crystal & space group & functional & plasma frequency [eV] & root mean square (RMS) electron velocity on the Fermi surface [×10⁵ m/s] & bulk resistivity × electron mean free path [×10⁻¹⁶ Ω m²] & lowest plasma frequency ω$_p$ [eV] & largest principal value of ω$_p$ [eV] & ρλ along the most favorable axis [×10⁻¹⁶ Ω m²] \\
\hline
Mg$_4$Ni & No. 87 & r²SCAN & 5.16 & 7.61 & 14.8 & 4.94 & 5.27 & 14.6 \\
FeNi$_{12}$Zn$_3$ & No. 123 & r²SCAN & 4.86 & 3.83 & 10.2 & 4.44 & 5.06 & 9.27 \\
Sc2Ag12Al7 & P-3 & r²SCAN & 3.41 & 4.67 & 21.0 & 3.25 & 3.69 & 18.0 \\
MgPd$_5$Au$_6$ & No. 71 & r²SCAN & 5.39 & 7.68 & 13.9 & 4.95 & 5.75 & 12.6 \\